Computed values

* C15 yttrium dialuminide: optB86b-vdW volume of the unit cell (24 atoms) 481.9 Å³, volume per atom 20.08 Å³
* In$_{3}$Ir$_{9}$K$_{3}$Sn$_{8}$ (R$\bar{3}$m): r2SCAN+rVV10 volume of the unit cell (hexagonal axes) 1633 Å³, number of formula units Z 3
* lead orthosilicate (C2/c): r²SCAN volume of the unit cell (Z = 16) 1803 Å³, volume per atom 16.10 Å³
* BiCl$_{4}$Tl (Cmmm): PBEsol volume of the unit cell (12 atoms) 409.7 Å³
* BaF$_{6}$InV (P312): r²SCAN volume of the unit cell (9 atoms) 172.0 Å³
* Ag$_{2}$InZr (F$\bar{4}$3m): PBEsol volume of the unit cell 302.2 Å³, number of atoms in the cell 16, volume per atom 18.89 Å³
* TaNb3As2N2 (Pmm2): PBEsol volume of the unit cell 111.0 Å³, number of atoms in the cell 8
* manganese aluminate spinel: CHGNet 0.3.0 (machine-learned potential) volume of the unit cell (Z = 8) 572.2 Å³
* As$_{5}$BGa$_{3}$In (R3m): r2SCAN+SOC volume of the unit cell (hexagonal axes) 661.5 Å³, number of formula units Z 3
* CaI$_{4}$Li$_{2}$ (C2/m): HSE06 volume of the unit cell (14 atoms) 524.1 Å³
* AsHg$_{2}$I (R$\bar{3}$m): PBEsol volume of the unit cell (hexagonal axes) 318.0 Å³, number of formula units Z 3
* B2 AlIr: PET-MAD-S 1.6 (machine-learned potential) volume of the unit cell 26.94 Å³, number of atoms in the cell 2
* C$_{10}$HfSi$_{8}$Ti (Cm): PET-OMat-S (machine-learned potential) volume of the unit cell 451.3 Å³, number of formula units Z 2
* Ba2PBr (R-3m): r2SCAN+rVV10 volume of the unit cell (hexagonal axes, 12 atoms) 442.0 Å³, volume per atom 36.83 Å³
* zirconium silicate (Cmc2$_{1}$): rigid-ion Morse (force field) volume of the unit cell 584.9 Å³, number of atoms in the cell 24
* CrLi$_{2}$O$_{14}$P$_{4}$V (P1): r2SCAN+U volume of the unit cell 255.9 Å³, number of atoms in the cell 22
* Ca$_{2}$GaNRh (P4/mmm): r²SCAN volume of the unit cell (Z = 1) 94.34 Å³, volume per atom 18.87 Å³
* Cd$_{3}$S$_{2}$Te$_{2}$Zn (Pmm2): PET-MAD-S 1.6 (machine-learned potential) volume of the unit cell 226.6 Å³, number of atoms in the cell 8, volume per atom 28.33 Å³
* CrN$_{2}$W (P$\bar{6}$2m): PBEsol volume of the unit cell (Z = 3) 109.9 Å³
* Al$_{3}$Be$_{2}$Cu$_{5}$Y$_{2}$ (C2/m): r²SCAN volume of the unit cell (24 atoms) 355.4 Å³
* O$_{8}$PbSc$_{4}$Sr (P$\bar{3}$1m): HSE06 volume of the unit cell (14 atoms) 232.0 Å³
* Zn2TiO4 (P4122): r²SCAN volume of the unit cell (Z = 4) 301.6 Å³, volume per atom 10.77 Å³
* Fe4HfSi3 (P4/mmm): PBEsol volume of the unit cell 90.69 Å³, number of atoms in the cell 8
* NbSi (Cmmm): MACE-MPA-0 (machine-learned potential) volume of the unit cell (Z = 2) 63.25 Å³
* CaO3 (Aea2): LDA volume of the unit cell (16 atoms) 184.2 Å³
* Sr8AsP3Cl4 (R-3m): r2SCAN+rVV10 volume of the unit cell (hexagonal axes) 1430 Å³, number of formula units Z 3, volume per atom 29.79 Å³
* CSW (C2/m): PET-MAD-S 1.6 (machine-learned potential) volume of the unit cell (Z = 4) 140.9 Å³
* double perovskite La$_{2}$MgO$_{6}$Rh: r²SCAN volume of the unit cell (20 atoms) 246.0 Å³
* ZrTiVO (Immm): PBEsol volume of the unit cell 218.2 Å³, number of formula units Z 4, volume per atom 13.64 Å³
* thorium nitride fluoride (P4/nmm): r²SCAN volume of the unit cell (Z = 2) 98.16 Å³
* CeHgLi$_{2}$Se$_{4}$ (P2/m): r²SCAN volume of the unit cell (Z = 1) 185.8 Å³
* Gd2FeSbO7 (Imma): r2SCAN+U volume of the unit cell (Z = 4) 550.0 Å³, volume per atom 12.50 Å³